First-principles data

- CaLa4Si3O13 (space group P63): DFT-r2SCAN refractive indices for light polarised (across c) 1.887, refractive indices for light polarised (along c) 1.867; vs measured: CaLa4Si3O13 (P63/m): refractive index = 1.857 (single crystal, in the basal plane, Nd-doped laser crystal), refractive index = 1.823 (single crystal, along c, Nd-doped laser crystal)